Calculated properties

Cu3AsSeS3 in R3m by DFT-HSE06 => unit cell volume (hexagonal axes, 24 atoms) 459.9 Å³, volume per atom 19.16 Å³
PdPt3S4 in Fmmm by r²SCAN+rVV10 => unit cell volume 593.1 Å³, number of atoms in the cell 32, volume per atom 18.53 Å³
V6Ir7Ga8Al8 in I4mm by DFT-PBE => unit cell volume 890.3 Å³, number of formula units Z 2
BaGa2Se4 in Cccm by vdW-DF-cx => unit cell volume 802.6 Å³, number of atoms in the cell 28
CoRuWTe6 in Pnma by r²SCAN+rVV10 => unit cell volume (36 atoms) 831.2 Å³, volume per atom 23.09 Å³
WMo2 in I4/mmm by PET-MAD-S 1.6 (machine-learned potential) => unit cell volume (6 atoms) 95.26 Å³
Ag3SeS2 in P4/mmm by MACE-MPA-0 (machine-learned potential) => unit cell volume 110.8 Å³, number of atoms in the cell 6
TaMoSe3Te in P3m1 by PBE+D3(BJ) => unit cell volume 128.7 Å³, number of formula units Z 1, volume per atom 21.45 Å³
Cu3AsTe4 in I-42m by DFT-r2SCAN => unit cell volume (Z = 2) 424.1 Å³, volume per atom 26.50 Å³
Ta5W2C5 in P4/nmm by DFT-r2SCAN => unit cell volume (24 atoms) 287.0 Å³
AuCu2GaS4 in Ama2 by DFT-PBEsol => unit cell volume (Z = 4) 598.3 Å³, volume per atom 18.70 Å³
Rb3LuCl6 in R-3 by DFT (LDA) => unit cell volume (hexagonal axes) 933.6 Å³, number of formula units Z 3
Sc4Bi3Te in Cmmm by DFT-r2SCAN => unit cell volume (Z = 2) 427.7 Å³
Ge2As in R-3m by r²SCAN+rVV10 => unit cell volume (hexagonal axes, Z = 6) 414.5 Å³
TaNbFe2 in P4/mmm by DFT-r2SCAN => unit cell volume 57.84 Å³, number of formula units Z 1, volume per atom 14.46 Å³
LaZrCo2Ge2 in P-3m1 by vdW-DF2 => unit cell volume 119.8 Å³, number of atoms in the cell 6
BeH2 in P3221 by DFT-HSE06 => unit cell volume (9 atoms) 69.12 Å³
RbK2Cu3P2 in R-3m by DFT-HSE06 => unit cell volume (hexagonal axes) 587.0 Å³, number of atoms in the cell 24
SrCu3Zn2 in P6/mmm by DFT-PBEsol => unit cell volume 97.56 Å³, number of formula units Z 1
EuRu2P2 in I4/mmm by r²SCAN+rVV10 => unit cell volume 169.0 Å³, number of atoms in the cell 10
Al2STeSe in Cc by MACE-MPA-0 (machine-learned potential) => unit cell volume (20 atoms) 547.5 Å³, volume per atom 27.38 Å³
SmAuGe in P63mc by DFT-r2SCAN => unit cell volume (Z = 2) 131.5 Å³
Al2Se3 in R-3c by DFT-r2SCAN => unit cell volume (hexagonal axes, Z = 6) 616.2 Å³, volume per atom 20.54 Å³
KPH in P1 by BEEF-vdW => unit cell volume (Z = 2) 161.1 Å³
PdSe6Br2 in P-1 by rVV10 => unit cell volume (9 atoms) 244.3 Å³, volume per atom 27.14 Å³
ZnCo4S5 in Cmc21 by r²SCAN+rVV10 => unit cell volume 728.4 Å³, number of formula units Z 4, volume per atom 18.21 Å³
MgGeO2 in Amm2 by PBE+D3(BJ) => unit cell volume (Z = 2) 92.61 Å³
HfS3 in P21/m by MACE-MPA-0+D3(BJ) (machine-learned potential) => unit cell volume (8 atoms) 157.9 Å³
Ge3Sn in P-4m2 by PET-OMAD-S (machine-learned potential) => unit cell volume (4 atoms) 102.5 Å³, volume per atom 25.63 Å³
Au5Zn in P-62m by AM05 => unit cell volume (6 atoms) 100.1 Å³
AlCu in P4/mmm by DFT-PBE => unit cell volume 27.03 Å³, number of atoms in the cell 2, volume per atom 13.52 Å³
NaCo3O6 in Cm by r²SCAN+rVV10 => unit cell volume (20 atoms) 222.4 Å³